Calculated properties

We ran r²SCAN on AlNi2Pd2 in I4/mmm and found that its unit cell volume is 128.8 Å³, its number of atoms in the cell is 10 and its volume per atom is 12.88 Å³.
When InAl2Sb3 in C222 is calculated with r²SCAN+rVV10, the unit cell volume is 1482 Å³ and the number of formula units Z is 8.
We ran PBE on SnCd2Te3 in I4/mmm and found that its unit cell volume is 356.4 Å³ and its number of atoms in the cell is 12.
When AlSb in P4/mmm is calculated with r²SCAN, the unit cell volume is 102.1 Å³, the number of formula units Z is 2 and the volume per atom is 25.51 Å³.
We ran r²SCAN on Pt24Ca7LiO48 in Cmmm and found that its unit cell volume (160 atoms) is 1883 Å³.
When Pu2AcN4 in Fd-3m is calculated with r²SCAN, the unit cell volume (56 atoms) is 990.6 Å³ and the volume per atom is 17.69 Å³.
When AgPd(IO3)3 in P-1 is calculated with RPBE (remark: it relaxed far from the starting structure), the unit cell volume (28 atoms) is 590.2 Å³ and the volume per atom is 21.08 Å³.
We ran HSE06 on CuAu3 in Pm-3m and found that its unit cell volume is 65.01 Å³ and its number of formula units Z is 1.
When AgLiSn2Br6 in R3 is calculated with r²SCAN+D3(BJ)-ATM, the unit cell volume (hexagonal axes, 30 atoms) is 913.9 Å³ and the volume per atom is 30.46 Å³.
We ran PBEsol on CuNaSe in P6_3/mmc and found that its unit cell volume is 118.5 Å³ and its number of atoms in the cell is 6.
We ran HSE06 on Ag3F2 in C2/m and found that its unit cell volume (20 atoms) is 339.8 Å³.
When Cu2CeTlCl8 in Cmmm is calculated with r²SCAN+U, the unit cell volume is 698.6 Å³ and the number of formula units Z is 2.